DFT results

Q: What does r2SCAN give for NiZnGa intermetallic (space group #63)?
A: The unit cell volume is 153.2 Å³ and the number of formula units Z is 4.

Q: What does r2SCAN give for Ta5Ge (tantalum germanide) (space group #4)?
A: The unit cell volume is 1053 Å³ and the number of formula units Z is 10.

Task: estimate the r2SCAN result for K3Zn2(OH)2F5 (space group C2).
Answer: unit cell volume 342.7 Å³ and number of atoms in the cell 28

Q: What does LDA give for NbAgCu4 (space group F-43m)?
A: The unit cell volume is 303.4 Å³, the number of formula units Z is 4 and the volume per atom is 12.64 Å³.

Task: estimate the r2SCAN result for Hf3P4 (hafnium phosphide) (space group #166).
Answer: unit cell volume (hexagonal axes) 374.4 Å³, number of atoms in the cell 21 and volume per atom 17.83 Å³

Task: estimate the PET-OMat-S (machine-learned potential) result for Li2NiW2O8 (lithium nickel tungsten oxide) (space group #2).
Answer: unit cell volume 141.0 Å³, number of formula units Z 1 and volume per atom 10.85 Å³

Q: What does vdW-DF-cx give for AgSn4 (space group I4/mmm)?
A: The unit cell volume is 245.6 Å³ and the number of formula units Z is 2.

Task: estimate the r2SCAN+rVV10 result for K5As4 (potassium arsenide) (space group #4).
Answer: unit cell volume (Z = 6) 1920 Å³

Task: estimate the PBEsol result for LaCeNi2Bi2 intermetallic (space group #115).
Answer: unit cell volume (Z = 1) 141.5 Å³

Task: estimate the r2SCAN result for barium carbide (BaC2) (space group #63).
Answer: unit cell volume (Z = 4) 211.7 Å³

Task: estimate the r2SCAN result for ScTi36Si17N18 (space group P-6m2).
Answer: unit cell volume (Z = 1) 888.5 Å³ and volume per atom 12.34 Å³

Q: What does PET-OMAD-S (machine-learned potential) give for ordered PbS0.2Se0.4Te0.4 (space group #160)?
A: The unit cell volume (hexagonal axes, 30 atoms) is 893.1 Å³.